Computed values

Calculations on Rh substituting for Pt in Pt3In2 (space group P63/mmc) (1 in 24) with PET-MAD-S 1.6 (machine-learned potential) yield an energy of substitution of 0.4 eV.